Compound	Symmetry	Case	Theory	Remark	Result
Mg6Ga5Bi	Cmmm	-	DFT (r2SCAN)	-	Ga-4s N(E_F) per eV per Ga atom 0.093; Ga-4p N(E_F) per eV per Ga atom 0.47; Bi-6s N(E_F) per eV per Bi atom 0.037; Bi-6p N(E_F) per eV per Bi atom 0.38
AuAlS₂	R-3m, rhombohedral	-	DFT (r2SCAN)	-	electron Fröhlich parameter α_e 0.380; electron polaron binding energy 20 meV; electron effective mass including polaronic renormalisation 0.35 mₑ; hole Fröhlich coupling constant 0.565; h⁺ polaron binding energy 29 meV; hole effective mass including the polaron correction 0.71 mₑ
In₂Te₅	I4/m, tetragonal	-	hybrid DFT (HSE06)	without LO-TO splitting	highest optical phonon frequency at Γ 194 cm⁻¹
Mg₆Cu₂Ag	Immm, orthorhombic	-	DFT (r2SCAN)	-	L* value 93; redness (a*) 0.00; b* coordinate in CIELAB colour space 1; CIELAB chroma C* 1
monolayer HfSe₂/Ag (110) interface	-	-	r²SCAN+rVV10	-	unrelaxed interfacial cleavage energy 0.792 J/m2; equilibrium interlayer distance d_eq 2.42 Å; work function Φ of the contact 4.168 eV; change in E_vac after adding the 2D layer 0.675 eV
MgFeSiO₄	Pnma, orthorhombic	-	r²SCAN+U	-	shortest Si–O bond length 1.63 Å; shortest Mg–O bond length 2.05 Å; shortest Fe–O bond length 2.13 Å
Cs₂EuBr₂Cl₂	I4/mmm, tetragonal	-	r²SCAN+rVV10	-	onset of opposite-spin states below the top of the valence band 4.05 eV; conduction band edge splitting ΔE_c between spin channels 0.06 eV
RbAmI₆	P-1, triclinic	-	hybrid DFT (HSE06)	-	computed band gap 1.04 eV
AlSnSbO6	P-31c	O vacancy, in the growth that favours it most	r²SCAN with HSE06 band edges	further charges may be stable	defect formation energy at mid-gap 1.22 eV
rutile-type RuO₂ (100) deposited on A15 Nb₃Au (100), fit 2	-	-	r²SCAN+rVV10	-	work of separation (WoS) 5.40 J/m2; shortest distance across the interface 1.98 Å; work function difference (film minus the substrate) 1.92 eV
Ni6GeAs	P4/mmm	-	DFT (r2SCAN)	-	imaginary dielectric function ε_2 (interband only) at 0.5 eV 28; imaginary dielectric function ε_2 (interband only) at 0.75 eV 27; imaginary dielectric function ε_2 (interband only) at 1 eV 35; imaginary dielectric function ε_2 (interband only) at 1.25 eV 66; imaginary dielectric function ε_2 (interband only) at 1.5 eV 62; imaginary dielectric function ε_2 (interband only) at 2 eV 25
ordered Ge₀.₁₂₅Si₀.₈₇₅	P-43m, cubic	at T = 300 K	DFT (r2SCAN)	-	heat-carrier mean free path (median) 330 nm; median speed of heat-carrying phonons 4.0 km/s; median relaxation time τ of the heat carriers 86 ps
LaMg₃Sb₅Se₆S₆	Cm, monoclinic	-	r²SCAN with the gap of HSE06, with independent particles	-	maximum principal index of refraction at λ = 1310 nm 2.95
Cs₂PdAt₂Cl₄	I4/mmm, tetragonal	-	r²SCAN+rVV10	-	V_zz at the Cl nucleus 19.5 ×10²¹ V/m²; asymmetry parameter of the electric field gradient at Cl 0.07; size of the Cl NMR quadrupolar coupling C_Q 38.6 MHz; highest zero-field quadrupole resonance frequency of the Cl nuclei 19.3 MHz
LaPdSb	P6₃mc, hexagonal	-	r²SCAN+rVV10	-	size of the Pd NMR quadrupolar coupling C_Q 211 MHz; highest zero-field quadrupole resonance frequency of the Pd nuclei 63.2 MHz; V_zz at the Sb nucleus -7.62 ×10²¹ V/m²; asymmetry parameter of the electric field gradient at Sb 0.00; size of the Sb NMR quadrupolar coupling C_Q 100 MHz; highest zero-field quadrupole resonance frequency of the Sb nuclei 30.0 MHz
Ba8Bi5Mg3O24	Pm-3m	neutral O vacancy	DFT (r2SCAN)	-	net moment change per monovacancy (ΔM_vac) 0.00 Bohr magnetons